half-Heusler ScAuSn [F-43m] | r2SCAN | electron-phonon coupling λ with 0.05 holes per atom in r2SCAN 0.112 | logarithmic mean energy of the phonons that couple with 0.05 holes per atom in r2SCAN 16.6 meV | superconducting temperature by anisotropic theory with 0.05 holes per atom in r2SCAN 0.0 K | superconducting temperature with 0.05 holes per atom in r2SCAN 0.0 K